1. CaAgAsO4 (Cmcm): DFT (r2SCAN) wavenumber of the lowest-lying optical phonon at the Brillouin zone centre (negative if imaginary) 36.80 cm-1
2. SrTa2O6 (C2/m): DFT-PBEsol wavenumber of the lowest-lying optical phonon at the Brillouin zone centre (negative if imaginary) 102.5 cm-1, direction-averaged lattice contribution to the thermal conductivity at 300 K 6.522 W/m·K, κ<sub>l</sub>,avg (300 K, no isotope scattering) 6.532 W/m·K
3. BeHg<sub>2</sub>MgTe<sub>4</sub> (P-4m2): DFT (r2SCAN) wavenumber of the lowest-lying optical phonon at the Brillouin zone centre (negative if imaginary) 23.21 cm-1
4. Ca<sub>2</sub>MgRh<sub>2</sub> (Immm): SevenNet-0 (machine-learned potential) (remark: doubtful: it relaxed to a cell whose proportions differ from the given one's by over 8%) wavenumber of the lowest-lying optical phonon at the Brillouin zone centre (negative if imaginary) 116.2 cm-1
5. AgAlHfNi (P6<sub>3</sub>mc): DFT-PBEsol wavenumber of the lowest-lying optical phonon at the Brillouin zone centre (negative if imaginary) 87.28 cm-1, phonon contribution to the basal-plane electrical resistivity at 300 K 30.27 μΩ cm, phonon resistivity ρ<sub>ph</sub> parallel to c at T = 300 K 71.24 μΩ cm, λ 0.359, electron mean free path λ (300 K) 4.749 nm
6. Au<sub>3</sub>Hf<sub>2</sub>Mg (P4/mmm): DFT-PBEsol wavenumber of the lowest-lying optical phonon at the Brillouin zone centre (negative if imaginary) 52.40 cm-1
7. CuRu<sub>2</sub>W (Pmmm): SOGGA11 wavenumber of the lowest-lying optical phonon at the Brillouin zone centre (negative if imaginary) -36.13 cm-1
8. Al<sub>3</sub>As<sub>2</sub>Sb (P3m1), -1% biaxial strain in the (0001) plane: DFT (r2SCAN) wavenumber of the lowest-lying optical phonon at the Brillouin zone centre (negative if imaginary) 56.68 cm-1, direction-averaged lattice contribution to the thermal conductivity at 300 K 47.68 W/m·K, κ<sub>L</sub> perpendicular to c at 300 K 54.04 W/m·K, c-axis lattice thermal conductivity at 300 K 34.95 W/m·K, κ<sub>l</sub>,avg (300 K, no isotope scattering) 48.48 W/m·K
9. BPdTi (P-3m1): MACE-MPA-0 (machine-learned potential) wavenumber of the lowest-lying optical phonon at the Brillouin zone centre (negative if imaginary) 50.54 cm-1
10. ordered Hg<sub>0.75</sub>Zn<sub>0.25</sub>Se<sub>0.5</sub>Te<sub>0.5</sub> (Amm2): DFT (r2SCAN) wavenumber of the lowest-lying optical phonon at the Brillouin zone centre (negative if imaginary) 12.90 cm-1
11. AsB<sub>2</sub>P (P-4m2): SOGGA11 wavenumber of the lowest-lying optical phonon at the Brillouin zone centre (negative if imaginary) 232.9 cm-1
12. dilithium oxide (Li<sub>2</sub>O) (Fm-3m), +1.5% uniaxial strain along [001]: PBEsol+D3(BJ) wavenumber of the lowest-lying optical phonon at the Brillouin zone centre (negative if imaginary) 485.0 cm-1